Calculated properties

Compound	Space group	Method	Result
SiBCP	P3m1	DFT (r2SCAN)	cell volume V 44.92 Å³; number of atoms in the cell 4; volume per atom 11.23 Å³
α-cesium lead bromide	-	PBE+SOC	conventional cell volume 216.7 Å³; number of atoms in the cell 5